Calculated properties

* Sr4MgZnSb4 in Cm, +0.75% biaxial strain in the (001) plane: r2SCAN maximum first-shell bond length around antimony 3.477 Å, perpendicular strain ε⊥ along the (001) normal -0.900 %